Simulation summary

formula & space group & theory & relative change in magnetic moment per unit volumetric strain, (dM/M)/(dV/V) & K [GPa] \\
\hline
Ni$_{7}$Pt$_{5}$ & P2, monoclinic & DFT-r2SCAN & 0.74 & 217 \\
NbVSe$_{4}$ & P2/m, monoclinic & r²SCAN+rVV10 & 0.44 & 32.8 \\
V$_{2}$Co$_{3}$Zn$_{2}$ & R-3m, rhombohedral & DFT-r2SCAN & 0.74 & 164 \\
L21 Co$_{2}$HfAl & - & DFT-r2SCAN & 1.83 & 162 \\